Q: What does RPBE give for a (1 1 1)-oriented TcAuAl<sub>2</sub> surface (space group P4/mmm)?
A: The DFT-RPBE adsorption energy E<sub>ads</sub> of N is -0.16 eV.